With HSE06, we obtain for Na3Cu3Sb2Se2S6 [P1, no. 1] a theoretical band gap of 1.4 eV.

Calculations on Ag3IrCl6F2 [C2/m, no. 12] with HSE06 yield a theoretical band gap of 0.0 eV.